First-principles data

Calculations on monoclinic CoSb2 in P21/c with MACE-MPA-0 (machine-learned potential) yield a cell volume V of 246.2 Å³ and a number of atoms in the cell of 12.
Calculations on L12 NbRh3 with PBEsol yield a cell volume V (4 atoms) of 56.80 Å³ and a volume per atom of 14.20 Å³.
With PBE, we obtain for Cd12Ge17B8O58 in P-4, tetragonal a cell volume V of 1097 Å³, a number of formula units Z of 1 and a volume per atom of 11.55 Å³.
Calculations on Sn2Ge in P-1, triclinic with r2SCAN yield a cell volume V of 370.7 Å³, a number of formula units Z of 4 and a volume per atom of 30.89 Å³.